crystal  symmetry  functional  result
double perovskite LuBa2SbO6  -  DFT (r2SCAN)  unit cell volume (Z = 4) 585.2 Å³
SnSr2O4  Pbam  HISS  volume of the conventional unit cell (14 atoms) 203.3 Å³